{"compound": "K2Dy3O(BO3)3", "space_group": "Cm", "method": "GGA-PBEsol", "remark": "4f moments left out", "total magnetic moment per formula unit [μB]": 0.00}
{"compound": "Sc₂Se₂S", "space_group": "No. 12", "method": "HSE", "total magnetic moment per formula unit [μB]": 0.00}
{"compound": "Rb₂NpO₄", "space_group": "No. 139", "method": "GGA-PBE", "net moment [μB/formula unit]": 0.00}
{"compound": "corundum-type V2O3", "space_group": "R-3c", "method": "optB88-vdW", "remark": "other calculations of this phase find no net moment", "total magnetic moment [μB/formula unit]": 3.82}
{"compound": "Ba3Sr4In", "space_group": "P4/mmm", "method": "r²SCAN", "total magnetic moment [μB per formula unit]": 0.00}
{"compound": "LaMg₃InAs₄", "space_group": "No. 160", "method": "r2SCAN+rVV10", "total magnetic moment per formula unit [μB]": 0.00}
{"compound": "UPt₂In", "space_group": "No. 225", "method": "MS0", "remark": "not the ground state", "net moment per formula unit [μB]": 1.67}
{"compound": "Ac₃Au₃Sb₄", "space_group": "No. 220", "method": "r²SCAN", "total spin moment [μB/formula unit]": 0.00}
{"compound": "AuNiF₆", "space_group": "No. 143", "method": "r²SCAN", "remark": "another spin order may be lower", "magnetic moment per formula unit [μB]": 1.32}
{"compound": "Ti4SnSe8", "space_group": "R-3m", "method": "r2SCAN+rVV10", "remark": "the magnetic order is undecided", "net magnetic moment [μB/formula unit]": 1.89}
{"compound": "CoRuBr6", "space_group": "C2/m", "method": "HSE", "remark": "another spin order may be lower", "total spin moment [μB/formula unit]": 3.00}
{"compound": "LiCrVCl₆", "space_group": "No. 146", "method": "r2SCAN+rVV10", "net moment [μB/formula unit]": 6.00}
{"compound": "NiSe", "space_group": "No. 164", "method": "r2SCAN+rVV10", "net magnetic moment [μB/formula unit]": 0.00}
{"compound": "CeSH", "space_group": "No. 194", "method": "MGGAC", "net magnetic moment [μB/formula unit]": 1.00}
{"compound": "Li2AlBO4", "space_group": "I-4", "method": "r²SCAN", "magnetic moment [μB per formula unit]": 0.00}
{"compound": "CdTa₂N₃", "space_group": "No. 193", "method": "r²SCAN", "total magnetic moment [μB/formula unit]": 0.00}
{"compound": "NaCrTc₂O₆", "space_group": "No. 146", "method": "r2SCAN+U", "total spin moment per formula unit [μB]": 3.0}
{"compound": "CuPuZrS₄", "space_group": "No. 74", "method": "r²SCAN", "net magnetic moment [μB per formula unit]": 4.96}
{"compound": "LiEuSn", "space_group": "No. 186", "method": "PBE+U", "remark": "another spin order may be lower", "magnetic moment [μB/formula unit]": 7.29}
{"compound": "ThTe", "space_group": "I41md", "method": "r²SCAN", "net magnetic moment [μB per formula unit]": 0.00}
{"compound": "Cs₂AgVTe₄", "space_group": "No. 70", "method": "r2SCAN+rVV10", "total magnetic moment [μB/formula unit]": 0.00}
{"compound": "SmCo₂B₂", "space_group": "No. 15", "method": "r²SCAN", "remark": "4f moments left out", "total magnetic moment per formula unit [μB]": 0.00}
{"compound": "BaMnWO₆", "space_group": "No. 149", "method": "HSEsol", "total magnetic moment [μB per formula unit]": 3.00}
{"compound": "Mn₂FeGe", "space_group": "No. 139", "method": "r²SCAN", "total spin moment [μB per formula unit]": 0.00}
{"compound": "LaTaO₄", "space_group": "No. 51", "method": "HSE", "magnetic moment [μB/formula unit]": 0.00}
{"compound": "Cs2GeI4Br2", "space_group": "I4/mmm", "method": "r2SCAN+rVV10", "total magnetic moment per formula unit [μB]": 0.00}
{"compound": "Pt₆Cu₂B", "space_group": "No. 189", "method": "r²SCAN", "net moment [μB/formula unit]": 0.00}
{"compound": "CaAc₂AgAs₃", "space_group": "No. 160", "method": "r2SCAN+rVV10", "total spin moment per formula unit [μB]": 0.00}
{"compound": "Cd2Sn3O8", "space_group": "P4332", "method": "r²SCAN", "total spin moment [μB/formula unit]": 0.00}
{"compound": "RaGdCuO₂(BO₃)", "space_group": "No. 100", "method": "r2SCAN+U", "total spin moment [μB per formula unit]": 0.00}
{"compound": "RbCrGeSe₃", "space_group": "No. 11", "method": "r2SCAN+rVV10", "total magnetic moment per formula unit [μB]": 3.0}
{"compound": "AgV2O6", "space_group": "P-1", "method": "r2SCAN+U+rVV10", "magnetic moment per formula unit [μB]": 0.00}